K$_{2}$TiOs$_{3}$O$_{12}$ (space group C2) by DFT-r2SCAN => magnetisation 0.045 T
TiFePt$_{2}$ (space group I4/mmm) by DFT-r2SCAN => magnetisation 0.54 T, spin polarisation at Fermi level -19 %
RbMnSe2 (space group I-4m2) by r²SCAN+rVV10 => magnetisation 0.42 T, spin polarisation at Fermi level 100 %
RbBe$_{2}$PuF$_{8}$ (space group R32) by DFT-r2SCAN => magnetisation 0.32 T
Ca$_{6}$InO$_{8}$ (space group Fm$\bar{3}$m) by DFT-r2SCAN => magnetisation 0.054 T, spin polarisation at Fermi level -100 %
C$_{19}$H$_{11}$Cl$_{2}$MnN$_{3}$ (space group P$\bar{1}$) by r²SCAN+rVV10 => magnetisation 0.15 T
Rh3Pd2Pt3 (space group C2/m) by DFT-r2SCAN => magnetisation 0.40 T, spin polarisation at Fermi level 12 %
Y$_{6}$IrGe$_{2}$ (space group P$\bar{6}$2m) by DFT-r2SCAN => magnetisation 0.079 T, spin polarisation at Fermi level 74 %
Eu$_{6}$NbO$_{12}$ (space group R$\bar{3}$) by DFT-r2SCAN => magnetisation 1.51 T, spin polarisation at Fermi level 100 %
Ca$_{6}$Zn$_{2}$Ga (space group Immm) by DFT-r2SCAN => magnetisation 0.004 T, spin polarisation at Fermi level -10 %
MgTa$_{4}$Ru$_{5}$ (space group P4/mmm) by DFT-r2SCAN => magnetisation 0.077 T, spin polarisation at Fermi level 53 %
cobalt(II) tantalate (CoTa$_{2}$O$_{6}$) (space group P321) by r²SCAN+U => magnetisation 0.12 T